formula, space group, method, result
Al₂V₂Zn, P1̄, PBEsol+DMFT, theoretical bandgap energy 0.00 eV
Al₄LaNb₂, I4/mmm, r²SCAN, ⟨ε2^inter⟩ (800–2500 nm) 33